Task: estimate the PBEsol result for tetragonal CaZn₂Ga₂ (P4/nmm, No. 129).
Answer: volume of the conventional unit cell 185.9 Å³, number of atoms in the cell 10 and volume per atom 18.59 Å³

Task: estimate the r2SCAN+rVV10 result for Sc2Te2S (R-3m).
Answer: volume of the conventional unit cell (hexagonal axes) 390.6 Å³ and number of atoms in the cell 15

Task: estimate the MACE-MPA-0 (machine-learned potential) result for CdAl2O4 (R3m).
Answer: volume of the conventional unit cell (hexagonal axes, 42 atoms) 473.1 Å³ and volume per atom 11.27 Å³

Task: estimate the HSE06 result for monoclinic Zn₃SiGe₂P₆ (C2, No. 5).
Answer: volume of the conventional unit cell (Z = 2) 473.2 Å³

Q: What does PBEsol give for NbZrSi2O8 (P-4m2)?
A: The volume of the conventional unit cell (Z = 1) is 118.3 Å³.

Q: What does PBE give for cubic K3Bi (Fm-3m)?
A: The volume of the conventional unit cell is 664.6 Å³, the number of atoms in the cell is 16 and the volume per atom is 41.54 Å³.

Q: What does r2SCAN give for monoclinic Ir₃Te₄Se₂ (C2/m, No. 12)?
A: The volume of the conventional unit cell is 407.0 Å³ and the number of atoms in the cell is 18.

Task: estimate the r2SCAN result for orthorhombic Sn₃Si₂C₃ (Fmm2, No. 42).
Answer: volume of the conventional unit cell 565.0 Å³ and number of formula units Z 4

Q: What does PBE0 give for Ca₃Cr₂Si₃O₁₂ garnet?
A: The volume of the conventional unit cell is 1728 Å³ and the number of atoms in the cell is 160.

Task: estimate the r2SCAN+rVV10 result for rhombohedral NaIBr₂ (R3̄m, No. 166).
Answer: volume of the conventional unit cell (hexagonal axes, Z = 3) 425.0 Å³

Task: estimate the r2SCAN+rVV10 result for rhombohedral PbTiS₂ (R3̄m, No. 166).
Answer: volume of the conventional unit cell (hexagonal axes) 262.8 Å³ and number of atoms in the cell 12

Q: What does WC give for trigonal MoSi₂C₃ (P3m1, No. 156)?
A: The volume of the conventional unit cell (12 atoms) is 135.2 Å³.